First-principles data

r²SCANh gives FeMnPo2 (space group #49) an electronic band gap (r2SCANh hybrid meta-GGA) of 1.26 eV and an E_g,dir − E_g (r2SCANh) of 0.03 eV.